We ran r2SCAN meta-GGA on Sc(SO₄)(OH) (space group C2/c, no. 15) and found that its energy above hull (E_hull) is 0.0 meV atom⁻¹, its cohesive energy is 5.14 eV/atom and its D_calc is 2.78 g/cm3.

We ran HSE06+SOC on the junction between ZnSTe (Te content 87.5%) and GaPSb (Sb content 68.75%) on InP(110) (remark: this method failed a lab check: barrier for electrons) and found that its CBM of GaP₀.₃₁₂₅Sb₀.₆₈₇₅ relative to ZnS₀.₁₂₅Te₀.₈₇₅ is -0.505 eV.

When Mg3RhIn (space group C2/m) is calculated with r2SCAN meta-GGA, the reflection dip wavelength λ_dip is 640 nm and the R_min at the reflectivity dip is 54 %.

When NaGdP₄O₁₂ (space group P2₁/c, no. 14) is calculated with HSE06 hybrid DFT, the computed band-gap energy is 7.67 eV.

When Ca₃SnSe₄ (space group P4/mmm, no. 123) (pressure: 2 GPa) is calculated with CHGNet 0.3.0 (machine-learned potential), the volume per atom is 25.6 Å³/atom.

When Na3Nd2AcTe6 (space group C2/m) is calculated with r2SCAN+rVV10, the electron effective mass along b is 0.40 m_e, the me* (4° from a*) is 0.44 m_e and the electron effective mass me* at 4° from c is 0.56 m_e.

We ran r2SCAN+rVV10 on Sb substituting for Pd in PdTe2 (space group P-3m1) (1 in 9) (remark: doubtful) and found that its substitution energy is 1.23 eV.

When p-type transport in LiNO₃·3H₂O (space group Cmcm, no. 63) is calculated with HSE06+SOC (remark: The holes are so heavy that they may hop rather than move in bands, which the calculation assumes), the S (300 K, doping 1e+18 cm⁻³) is 776 uV/K, the S (300 K, doping 1e+19 cm⁻³) is 577 uV/K, the S (300 K, doping 1e+20 cm⁻³) is 379 uV/K and the S (300 K, doping 1e+21 cm⁻³) is 183 uV/K.

When zincospiroffite (Zn₂Te₃O₈) (calculated at 300 K) is calculated with r2SCAN meta-GGA, the phonon thermal conductivity is 1.8 W/(m K), the lattice thermal conductivity κ_pure of isotopically pure material is 1.8 W/(m K), the lattice thermal conductivity of a polycrystal with 100 nm grains is 1.5 W/(m K), the lattice component of thermal diffusivity is 0.83 mm²/s, the ρc_v is 2.21 MJ/(m³ K) and the heat-capacity-weighted phonon–phonon linewidth in per cent of frequency is 3.7.

We ran r2SCAN meta-GGA on La₄Rh₄O₁₁ (space group Pm, no. 6) and found that its energy above hull (E_hull) is 94 meV atom⁻¹, its cohesive energy is 5.94 eV/atom and its D_calc is 7.70 g/cm3.

When UH₄C₈O₆ (space group P1̄, no. 2) is calculated with r2SCAN+rVV10, the effective hole mass along a direction 8° from the a axis is 0.84 m_e and the hole mass 8° off the (010) normal is 4.2 m_e.

When a C-on-N substitution complexed with antisite Si on the N sublattice in β-Si₃N₄ is calculated with PBE0, the ε(2-/0) − Ev is 4.95 eV.